Computed values

Crystal  Space group  Theory  Remark  Result
Ag₂HgSiS₄  Pmn2₁  r2SCAN  signs depend on the cell's orientation  piezoelectric stress constant (e15) -0.35 C m⁻²; piezoelectric stress constant (e24) -0.25 C m⁻²; piezoelectric stress constant (e31) -0.14 C m⁻²; piezoelectric stress constant (e32) -0.35 C m⁻²; piezoelectric stress constant (e33) 0.61 C m⁻²
SrAlGeH  P3m1  r2SCAN  signs depend on the cell's orientation  piezoelectric stress constant (e15) 0.04 C m⁻²; piezoelectric stress constant (e22) 0.26 C m⁻²; piezoelectric stress constant (e31) -0.16 C m⁻²; piezoelectric stress constant (e33) -0.60 C m⁻²
AsS₂  P2₁  r2SCAN+rVV10 and r2SCAN  signs depend on the cell's orientation  piezoelectric stress constant (e34) 0.03 C m⁻²; piezoelectric stress constant (e36) 0.00 C m⁻²
AgGaSnTe₄  I4̄  r2SCAN+rVV10 and r2SCAN  signs depend on the cell's orientation  piezoelectric stress constant (e14) 0.08 C m⁻²; piezoelectric stress constant (e15) 0.10 C m⁻²; piezoelectric stress constant (e31) 0.14 C m⁻²; piezoelectric stress constant (e36) 0.18 C m⁻²